DFT results

With DFT (r2SCAN), we obtain for orthorhombic Zr3RhCu2 (Cmmm) (remark: metallic, and in good metals electrons carry most of the heat) a bulk over shear modulus of 3.95, a longitudinal sound speed of 4.83 km/s, a transverse sound speed of 2.10 km/s, a mean sound speed of 2.37 km/s, a Debye temperature of 273 K and a minimum lattice thermal conductivity of 0.75 W/(m K). With DFT (r2SCAN), we obtain for orthorhombic InSiP3 (Pnma) a bulk over shear modulus of 1.62, a longitudinal sound speed of 6.02 km/s, a transverse sound speed of 3.51 km/s, a mean sound speed of 3.89 km/s, a Debye temperature of 423 K and a minimum lattice thermal conductivity of 0.97 W/(m K). Calculations on rhombohedral La2NSe (R-3m) with DFT (r2SCAN) (remark: metallic, and in good metals electrons carry most of the heat) yield a bulk over shear modulus of 2.04, a longitudinal sound speed of 4.86 km/s, a transverse sound speed of 2.65 km/s, a mean sound speed of 2.95 km/s, a Debye temperature of 309 K and a minimum lattice thermal conductivity of 0.70 W/(m K). Calculations on tetragonal Sr3Sc2O5Br2 (I4/mmm) with r²SCAN+rVV10 yield a bulk over shear modulus of 1.50, a longitudinal sound speed of 5.10 km/s, a transverse sound speed of 3.03 km/s, a mean sound speed of 3.35 km/s, a Debye temperature of 385 K and a minimum lattice thermal conductivity of 0.92 W/(m K). Calculations on Y5Mg4Ru4 (I4/m) with DFT (r2SCAN) (remark: metallic, and in good metals electrons carry most of the heat) yield a bulk over shear modulus of 2.55, a longitudinal sound speed of 4.64 km/s, a transverse sound speed of 2.35 km/s, a mean sound speed of 2.64 km/s, a Debye temperature of 283 K and a minimum lattice thermal conductivity of 0.68 W/(m K). Calculations on tetragonal SrSc4 (I4/mmm) with DFT (r2SCAN) (remark: metallic, and in good metals electrons carry most of the heat) yield a bulk over shear modulus of 1.70, a longitudinal sound speed of 4.72 km/s, a transverse sound speed of 2.71 km/s, a mean sound speed of 3.01 km/s, a Debye temperature of 289 K and a minimum lattice thermal conductivity of 0.59 W/(m K). Calculations on monoclinic Ca3Ir2C (C2/c) with DFT (r2SCAN) (remark: metallic, and in good metals electrons carry most of the heat) yield a bulk over shear modulus of 3.18, a longitudinal sound speed of 4.01 km/s, a transverse sound speed of 1.89 km/s, a mean sound speed of 2.13 km/s, a Debye temperature of 228 K and a minimum lattice thermal conductivity of 0.56 W/(m K). With DFT (r2SCAN), we obtain for tetragonal PtCu5Au2 (I4/mmm) (remark: metallic, and in good metals electrons carry most of the heat) a bulk over shear modulus of 3.32, a longitudinal sound speed of 4.17 km/s, a transverse sound speed of 1.93 km/s, a mean sound speed of 2.17 km/s, a Debye temperature of 272 K and a minimum lattice thermal conductivity of 0.79 W/(m K).